Computed values

Calculations on BiFeO4 (space group I41md) with r2SCAN+U yield a K/μ of 2.24, a compressional wave velocity of 6.00 km s⁻¹, a speed of sound (transverse waves) of 3.17 km s⁻¹, a mean sound velocity v_m of 3.55 km s⁻¹, a Debye temp. of 460 K and a minimum lattice thermal conductivity of 1.3 W m-1 K-1. Calculations on Bi2InSe4 (space group Pbam, No. 55) with SG4 yield a density of electronic states g(E) within roughly 0.4 eV on either side of the Fermi level of 0.280 states/eV per atom. Calculations on the (110) surface of MnRhCoSi (space group F-43m) (6.1 Å film) with DFT-HSE06 (remark: doubtful: it includes the strain energy of another functional's geometry) yield an E_surf of 1.93 J/m^2. With r2SCAN with HSE06 band edges, we obtain for a Na monovacancy (V_Na) in U3CdNa4N8 (space group R-3m, No. 166) (site 9e at 0.5 0 0) a no. of unpaired e⁻ (charge +3) of 0.00, a no. of unpaired e⁻ (charge +2) of 1, a no. of unpaired e⁻ (charge +1) of 0.00 and a no. of unpaired e⁻ (charge -1) of 0.00. With DFT-HSE06, we obtain for SiTe4 (space group P-4, No. 81) a computed direct band gap of 0.41 eV. With DFT-r2SCAN, we obtain for Ga replacing Si (Ga_Si) in titanium orthosilicate (space group F-43m, No. 216) (1 in 4) an a of 8.015 Å, an average distance from the dopant site to its 4 nearest neighbors of 1.812 Å and a relative change in mean atomic volume of 4.532 %. With r2SCAN+rVV10, we obtain for C9H21CuIN3 (space group P-1, No. 2) a valence-band separation E_v1 − E_v2 of 0.55 eV. With DFT-r2SCAN, we obtain for PbKB5O9 (space group P2_1/c, No. 14) a mean Bader basin volume V_Bader of K of 18.6 Å^3, a mean Bader basin volume V_Bader of Pb of 23.9 Å^3, a mean Bader basin volume V_Bader of B of 1.4 Å^3 and a mean Bader basin volume V_Bader of O of 15.2 Å^3. With r2SCAN+rVV10 with HSE06 band edges, we obtain for Sb replacing Se (Sb_Se) in tin selenohypodiphosphate (space group P2_1/c, No. 14) (site 4e at 0.29 0.7 0.96, in the growth that favours it most) (remark: further charges may be stable) an E_form at the VBM (q = +3) of -0.10 eV, an E_form at the VBM (q = +2) of 0.76 eV, an E_form at the VBM (q = +1) of 1.31 eV and an E_form at the VBM (q = -1) of 2.14 eV. With r2SCAN+rVV10, we obtain for Ti5Se4 (110) grown on NaCl (100) a shortest nearest-neighbor distance across the interface of 2.87 Å and an interface dipole (ID) of 0.933 eV. Calculations on WFeRh2 (space group P4/mmm) with DFT-r2SCAN yield a volume per atom of 13.7 Å^3/atom. With DFT-r2SCAN, we obtain for Ag2K2GeSe4 (space group Fddd, No. 70) a shear modulus of elasticity of 10 GPa and an elastic modulus (E) of 26 GPa. Calculations on AgH2SO5 (space group P-1) with DFT-HSE06 (remark: doubtful: the cells may be in different spin or electronic states, so their differences needn't come from the stated change) yield a computed largest E_g near the Fermi energy of 4.633 eV. Calculations on Ti7Ca2O16 (space group R-3, No. 148) with DFT-r2SCAN yield a hole–LO-phonon Fröhlich coupling α_h of 3.91, a hole polaron binding energy of 323 meV and an average LO phonon energy of 78 meV. Calculations on Fe2As (space group P4/nmm) with DFT-r2SCAN yield a G_iso of 33.6 GPa, an aggregate Young's modulus of 91.4 GPa, an isotropic Poisson's ratio of 0.357, a C11 of 147 GPa, a C12 of 73.6 GPa and a C13 of 84.4 GPa. Calculations on hole transport in Bi2ZnBa (space group I4/mmm, No. 139) with r2SCAN with spin–orbit coupling (remark: The undoped crystal's own electrons and holes change the coefficient by 10 μV/K or more up to 10²⁰ per cm³ at 300 K, up to 10²¹ at 600 K and up to 10²¹ at 900 K, and the second set's often at heavier doping and lower temperature too. Those values, of which some even have their sign reversed, hang on the overlap, and on giving electrons and holes the same relaxation time. r2SCAN can close a real gap. HSE06 gives these bands no gap) yield a Seebeck coefficient S at T = 600 K and doping concentration 1e+18 cm⁻³ of 1 μV K⁻¹, a Seebeck coefficient S at T = 600 K and doping concentration 1e+19 cm⁻³ of 2 μV K⁻¹, a Seebeck coefficient S at T = 600 K and doping concentration 1e+20 cm⁻³ of 14 μV K⁻¹ and a Seebeck coefficient S at T = 600 K and doping concentration 1e+21 cm⁻³ of 42 μV K⁻¹.